Simulation summary

At the PET-OMat-S (machine-learned potential) level, intermetallic LaMnIn5 [P4/mmm] shows a volume of the conventional unit cell (7 atoms) of 177.9 Å³ and a volume per atom of 25.42 Å³.

At the TM level, ordered MnIn0.5Ga0.5 [P4/mmm] shows a cell volume (4 atoms) of 59.06 Å³ and a volume per atom of 14.77 Å³.

At the r²SCAN+rVV10 level, CoMnS2 [P3m1] shows a unit-cell volume (4 atoms) of 77.32 Å³.

According to DFT-r2SCAN, Cs2S2O5 [P1] has a cell volume V (Z = 1) of 210.6 Å³ and a volume per atom of 23.40 Å³.

According to DFT-r2SCAN, cesium hexafluorobromate [R-3] has a conventional cell volume (hexagonal axes, Z = 3) of 422.6 Å³.

At the DFT-PBEsol level, intermetallic MnFe3 [P4/mmm] shows a unit cell volume (4 atoms) of 42.99 Å³.

At the DFT-PBE level, the magnesium scandium vanadium oxide Mg2ScVO6 [Cc] shows a unit-cell volume of 477.9 Å³ and a number of formula units Z of 4.

According to DFT-r2SCAN, the sodium copper manganese selenide NaCuMnSe2 [P2_1/m] has a unit cell volume of 207.5 Å³ and a number of formula units Z of 2.

According to HSE06+D3, Cl1 S1 Sc1 [R3m] has a unit-cell volume (hexagonal axes, 9 atoms) of 265.2 Å³.

At the DFT-r2SCAN level, LiCoAs [P4/nmm] shows a cell volume (6 atoms) of 84.06 Å³ and a volume per atom of 14.01 Å³.

At the DFT-PBEsol level, As1 Ga4 P2 Sb1 [I-4] shows a cell volume V of 361.5 Å³, a number of formula units Z of 2 and a volume per atom of 22.59 Å³.

According to DFT-r2SCAN, intermetallic Ba12Au6Al [Im-3] has a cell volume V of 1548 Å³, a number of atoms in the cell of 38 and a volume per atom of 40.73 Å³.